DFT results

| formula | symmetry | theory | result |
|---|---|---|---|
| HfMo2O8 | P-31c | r2SCAN+D4 | cell volume V (Z = 6) 1029 Å³; volume per atom 15.59 Å³ |
| intermetallic Cu12AlZnBi2 | P-6m2 | DFT (PBEsol) | volume of the unit cell (16 atoms) 219.0 Å³ |